Computed values

| Crystal | Symmetry | Theory | ρ × λ (worst axis) [×10⁻¹⁶ Ω m²] |
|---|---|---|---|
| Pr-Pt compound Pr₃Pt₄ | R3̄ | DFT-r2SCAN | 35.7 |